First-principles data

[r2SCAN+rVV10] Na2SnO3 in C2/m: unit cell volume (Z = 4) = 284.4 Å³, volume per atom = 11.85 Å³
[r²SCAN] orthorhombic TlNbS3 in #36: volume of the conventional unit cell (Z = 4) = 506.6 Å³, volume per atom = 25.33 Å³
[r²SCAN] RuAl3 in P63/mmc: unit-cell volume = 121.8 Å³, number of formula units Z = 2
[N12] rhombohedral BaPdInGa in #160: volume of the conventional unit cell (hexagonal axes) = 315.7 Å³, number of formula units Z = 3
[PET-MAD-S 1.6 (machine-learned potential)] L12 LuPt3 in #221: unit cell volume (Z = 1) = 66.97 Å³, volume per atom = 16.74 Å³
[GGA-PBE] hexagonal Lu2Mn6Rh3C6 in #191: cell volume V (17 atoms) = 199.6 Å³
[r²SCAN] monoclinic Ba8InGe2 in #12: cell volume V = 977.2 Å³, number of formula units Z = 2, volume per atom = 44.42 Å³
[rev-vdW-DF2] AlB2-type TiB2 in P6/mmm: unit cell volume (3 atoms) = 25.47 Å³